formula & space group & system & theory & remark & result \\
\hline
triclinic CuFeP2O7 & P1 & - & PBEsol+U & signs depend on the cell's orientation & piezoelectric coefficient d14 5.2 pC/N; piezoelectric coefficient d16 -11.4 pC/N; piezoelectric coefficient d21 0.4 pC/N; piezoelectric coefficient d22 -0.4 pC/N; piezoelectric coefficient d23 -0.2 pC/N; piezoelectric coefficient d25 -3.3 pC/N \\
triclinic ruthenium tetraphosphide & - & arsenic substituting for phosphorus, site 2i at 0.18 0.16 0.78, in the growth that favours it most & r²SCAN with HSE06 band edges & - & formation energy (charge 0, Fermi level at VBM) 0.29 eV; formation energy (charge -2, Fermi level at VBM) 5.00 eV \\
AlGa3N4(010) [Cm] [wurtzite (11-20)]/LaInO3(110) [Pnma] & - & - & r²SCAN+rVV10 with HSE06 band edges & - & valence-band edge of AlGa3N4 above that of LaInO3 1.24 eV; conduction-band edge of AlGa3N4 above that of LaInO3 0.63 eV \\
tetragonal Sr3Au2In & P4/mmm & - & r2SCAN meta-GGA & - & average Bader volume of Sr 20.3 Å3; average Bader volume of Au 36.5 Å3; average Bader volume of In 42.8 Å3 \\
stannite Ag2CdGeSe4 & - & - & r²SCAN with spin–orbit coupling & The undoped crystal's own electrons and holes change the coefficient by 10 μV/K or more up to 10¹⁹ per cm³ at 600 K and up to 10²⁰ at 900 K, and the second set's often at heavier doping and lower temperature too. Those values, of which some even have their sign reversed, hang on the gap, and on giving electrons and holes the same relaxation time. r2SCAN usually makes a gap too narrow. HSE06 gives these bands a gap of 0.81 eV & intrinsic thermopower at room temperature with a scattering rate proportional to the density of states -421 μV K⁻¹; intrinsic thermopower at 600 K with a scattering rate proportional to the density of states -195 μV K⁻¹; intrinsic thermopower at 900 K with a scattering rate proportional to the density of states -124 μV K⁻¹ \\
LiGaSTe & Cc & - & PET-MAD-S 1.6 (machine-learned potential) & without LO-TO splitting & highest Γ-point phonon frequency 376 cm^-1 \\
triclinic KCu2SnF8 & P-1 & - & r2SCAN meta-GGA & - & NN Cu–F separation 1.94 Å; NN Sn–F separation 1.97 Å; NN K–F separation 2.68 Å \\
orthorhombic Zr6Sb2As & Amm2 & - & r2SCAN meta-GGA & - & product of resistivity and electron mean free path along the least favourable axis 25.1 ×10⁻¹⁶ Ω m² \\
orthorhombic NiP3O9 & Pccn & - & r²SCAN+U & - & electron effective mass along the b axis 0.67 m₀; m_e* along a 1.9 m₀ \\
amorphous Si75La25 oxide & - & - & r²SCAN+rVV10 & a learned potential made the glass & minimum thermal conductivity at room temperature (Cahill-Pohl model) 0.89 W/m·K; Cahill-Pohl minimum thermal conductivity at high temperature 0.98 W/m·K; P-wave velocity V_P 4.88 km/s; shear wave velocity 2.76 km/s \\
orthorhombic BaLaAgSe3 & Cmcm & - & r²SCAN+rVV10 & - & modulus of rigidity 20 GPa; Young's modulus 52 GPa \\
monoclinic Au6Zn5Sn & P2/m & - & HSE06 hybrid DFT & - & calculated bandgap energy 0.00 eV \\